Q: What does DFT-HSE06 give for Hg₂Cd₆S₇Se (P3m1, trigonal) (biaxial ε∥ = +2%, (112̄0) plane)?
A: The cell length a is 4.242 Å, the cell length c is 27.89 Å, the crystal density is 5.381 g cm⁻³, the average distance from each atom to its closest neighbor is 2.577 Å, the shortest Cd–neighbor distance in the first coordination shell is 2.568 Å and the longest center-to-vertex distance in the Cd coordination polyhedron is 2.637 Å.

Q: What does DFT-r2SCAN give for Zr4AlGe (P4/mcc)?
A: The CIELAB lightness L* is 77, the CIE a* is -2, the b* (CIELAB color) is 3 and the chroma C* is 4.

Q: What does r2SCAN+rVV10 give for Cs4HTeBr (I4mm)?
A: The energy above the convex hull is 59 meV atom⁻¹, the cohesive energy Ec is 2.53 eV atom⁻¹, the crystal density is 4.00 g cm⁻³ and the formation enthalpy with spin-orbit coupling is -1.177 eV atom⁻¹.

Q: What does DFT-r2SCAN give for Sn-119 Moessbauer spectrometry of Ba₃CoSn₂O₉ (P3̄m1, trigonal)?
A: The Sn Mössbauer shift δ (w.r.t. CaSnO₃ or SnO₂) is 0.13 mm/s, the Mössbauer quadrupole splitting of tin is 0.05 mm/s, the Vzz at the Sn nucleus is -0.52 ×10²¹ V/m² and the EFG asymmetry parameter η at the Sn site is 0.80.

Q: What does DFT-r2SCAN give for Li₂SnTe₃ (Cc, monoclinic)?
A: The hole effective mass mh* harmonically averaged over directions is 0.464 m_0 and the E − E(Imm2 ordering) is -4.070 meV atom⁻¹.

Task: estimate the r2SCAN+rVV10 result for an orthorhombic Nb₂B₃(010)/tetragonal ZnF₂(110) stack.
Answer: closest atomic contact across the interface 2.15 Å and interface dipole (ID) -1.00 eV

Q: What does DFT-HSE06 give for V_S in BaCuScS₃ (Cmcm, orthorhombic) (8f site at (0, 0.37, 0.55)) (remark: further charges may be stable)?
A: The (+/2+) thermodynamic transition level above the valence band edge is 1.14 eV, the (+/2+) thermodynamic transition level below the conduction band edge is 0.63 eV, the (0/+) thermodynamic transition level above the valence band edge is 1.37 eV and the donor ionization energy (0/+) is 0.40 eV.

Q: What does MS0 give for Si substituting for Tl (6-fold site) in NaAgTl2F6 (R3) (1 in 6)?
A: The net μ_spin per cell is 1 μ_B and the maximum local spin moment is 0.395 μ_B.

Task: estimate the r2SCAN shifted to the HSE06 gap result for Tl₂TiF₆ (P3̄m1, trigonal).
Answer: n(0) 1.80, ε∞ 3.22, index of refraction n for 589 nm light 1.83, optical anisotropy Δn in the long-wavelength limit 0.031, Δn(589 nm) 0.033 and Abbe no. 34

Q: What does DFT-r2SCAN give for NbMo₂Si₆ (C222, orthorhombic)?
A: The shear modulus μ is 164 GPa, the modulus of elasticity in tension is 390 GPa, the ν is 0.19, the crystal density is 6.11 g cm⁻³, the inverse volume compressibility is 207 GPa and the elastic anisotropy (universal index) is 0.03.

Task: estimate the r2SCAN+rVV10 result for Sr2Rh3PdBi4 (P-4m2).
Answer: bandwidth of hyperbolic dispersion 0.00 eV and average interband contribution to Im(ε) in the 800–2500 nm range 33

Q: What does DFT-PBEsol give for IrPtAl₂ (Cmme, orthorhombic)?
A: The heat of formation is -0.84 eV atom⁻¹.

Q: What does DFT-r2SCAN give for Mg₈Sn₃Ge (Pm3̄m, cubic)?
A: The energy above the convex hull is 12 meV atom⁻¹, the cohesive energy Ec is 2.55 eV atom⁻¹, the crystal density is 3.49 g cm⁻³ and the formation enthalpy with spin-orbit coupling is -0.272 eV atom⁻¹.

Task: estimate the r2SCAN+rVV10 result for C₆H₈NNaO₅ (Ima2, orthorhombic).
Answer: calculated VBM–CBM gap 2.09 eV

Q: What does DFT-HSE06 give for Cu₂NiV₃(PO₄)₆ (P1, triclinic)?
A: The calculated VBM–CBM gap is 2.26 eV.

Q: What does DFT-HSE06 give for BaTeF (C2/m)?
A: The calculated minimum direct energy gap is 2.38 eV, the calculated band gap with SOC is 2.12 eV and the calculated direct gap Eg,dir with spin-orbit coupling included is 2.27 eV.